- P4/mmm Ba$_{2}$Nb$_{5}$O$_{9}$(001) deposited on P4mm BaTiO$_{3}$(100): r2SCAN+rVV10 (remark: this method failed a lab check: work of separation) ideal work of separation (W$_{sep}$) 2.94 J/m2
- Y3Ru3Zn (Cmcm): r2SCAN real part of the dielectric function at 633 nm -2.0, imaginary dielectric function ε$_{2}$(633 nm) 24
- PdNb2Se6 (C2/m), on the lattice of PdNb2S6: HISS theoretical band gap E$_{g}$ 0.00 eV
- monoclinic Co$_{8}$Pt$_{3}$(3 1 $\bar{2}$) surface (C2/m), top layer Co$_{8}$Pt$_{3}$, then Co$_{8}$Pt$_{3}$: r2SCAN work function Φ 5.02 eV
- MnAs4 (C2/m): HSE06 theoretical band gap E$_{g}$ 0.00 eV
- NaSc2BiO6 (R3), at 8 GPa: optPBE-vdW lowest ω$_{opt}$(Γ) (< 0 if imaginary) 156.1 1/cm
- hexagonal VAs (P6$_{3}$/mmc): PBEsol average volume per atom 14.6 Å³/atom
- orthorhombic NaPd$_{3}$Si$_{2}$ (Imm2), holes: HSE06 + spin-orbit coupling Seebeck coefficient at 600 K and a carrier concentration of 1e+18 cm⁻³ -13 uV/K, Seebeck coefficient at 600 K and a carrier concentration of 1e+19 cm⁻³ -13 uV/K, Seebeck coefficient at 600 K and a carrier concentration of 1e+20 cm⁻³ -14 uV/K, Seebeck coefficient at 600 K and a carrier concentration of 1e+21 cm⁻³ -12 uV/K
- elpasolite Cs$_{2}$KInF$_{6}$ (Fm$\bar{3}$m): PBEsol lowest ω$_{opt}$(Γ) (< 0 if imaginary) -37.82 1/cm
- beta-NaFeO2-type LiFeO$_{2}$: r2SCAN+U O a-axis RMS displacement at 298 K 0.086 Å, r.m.s. amplitude of vibration of oxygen parallel to the b axis at 298 K 0.086 Å, O c-axis RMS displacement at 298 K 0.090 Å
- monoclinic MgFeP$_{4}$O$_{12}$ (C2/c), at 300 K: r2SCAN+U frequency ω at which the normalized cumulative κ$_{L}$ reaches 50% 66 1/cm
- HfZr3As2P2 (P3m1): r2SCAN elastic constant C$_{11}$ 212 GPa, elastic constant C$_{12}$ 89.4 GPa, elastic constant C$_{13}$ 97.5 GPa, elastic constant C$_{33}$ 247 GPa, elastic constant C$_{44}$ 124 GPa, elastic constant C$_{14}$ -0.1 GPa
- monoclinic Mn$_{2}$ScTaO$_{6}$ (P2$_{1}$/c): r2SCAN+U average spin moment m$_{s}$ per Mn site including the moments it induces 5 μB
- rhombohedral LuGaO$_{3}$ (R32), on the lattice of ScGaO3: DD-RSH-CAM+SOC theoretical direct band gap 7.353 eV
- monoclinic Sr$_{3}$Pd$_{2}$Zn$_{4}$ (C2/m): r2SCAN average volume of strontium atoms by Bader partitioning 20.3 Å^3, average volume of palladium atoms by Bader partitioning 30.7 Å^3, average volume of zinc atoms by Bader partitioning 24.3 Å^3
- Rh2AgZn3 (P4/mmm): r2SCAN principal component of the electric field gradient at the rhodium site 0.88 ×10²¹ V/m², EFG asymmetry parameter η at the Rh site 0.00, principal component of the electric field gradient at the silver site -7.28 ×10²¹ V/m², EFG asymmetry parameter η at the Ag site 0.00
- triclinic BiNbO$_{4}$ (P$\bar{1}$): the RPA on two polymorphs change in the energy above the starting phase on going from DFT to RPA 0.0 meV atom⁻¹, E$_{RPA}$ − E$_{RPA}$(start) 0.0 meV atom⁻¹
- cubic Ca$_{3}$Ni$_{4}$Ge$_{4}$ (I$\bar{4}$3m): r2SCAN Ni quadrupolar coupling magnitude 1.58 MHz, highest pure quadrupole resonance frequency of nickel 0.788 MHz, principal component of the electric field gradient at the germanium site -11.4 ×10²¹ V/m², EFG asymmetry parameter η at the Ge site 0.00, Ge quadrupolar coupling magnitude 53.9 MHz, highest pure quadrupole resonance frequency of germanium 8.98 MHz
- Fe2Ni5Ga (Fmmm), (110) surface: RPBE (remark: on (110), O next to Fe, H to Fe and Ni) dissociative adsorption barrier of gas-phase H$_{2}$O (RPBE) 0.65 eV, dissociation barrier of adsorbed H$_{2}$O (RPBE) 0.85 eV, E$_{TS}$ for H$_{2}$O dissociation in RPBE 0.65 eV
- NiBi$_{2}$/4H-SiC(0001) interface: r2SCAN with HSE06 band edges (remark: this method failed its lab check) electron injection barrier 1.34 eV, hole injection barrier 1.79 eV
- hexagonal BaNi (P6$_{3}$/mmc), on the lattice of BaPt: r2SCAN (remark: without LO-TO splitting) top zone-centre optical mode 112 1/cm
- rhombohedral Fr$_{4}$ZnAs$_{2}$ (R$\bar{3}$m): r2SCAN+rVV10 average volume of francium atoms by Bader partitioning 47.3 Å^3, average volume of zinc atoms by Bader partitioning 24.4 Å^3, average volume of arsenic atoms by Bader partitioning 48.8 Å^3
- X2-Y$_{2}$SiO$_{5}$, Pm dopant on an Y site, site 8f at 0.04 0.24 0.47, in the growth that favours it most: r2SCAN with HSE06 band edges (remark: further charges may be stable) formation energy E$_{f}$ of the defect with charge 0 for a Fermi level at the top of the valence band -0.04 eV
- orthorhombic CuSeS (Pmn2$_{1}$): r2SCAN ε$_{2}$ at 3 eV excluding the intraband (Drude) term 9.2, ε$_{2}$ at 5 eV excluding the intraband (Drude) term 6.2